First-principles data

When the (100) tetragonal BaC4O4 surface [I4/mcm] is calculated with band alignment in G0W0 (on r²SCAN's bands), the surface ionisation energy by G0W0 is 7.16 eV and the surface electron affinity by G0W0 at the most stable face is 1.60 eV.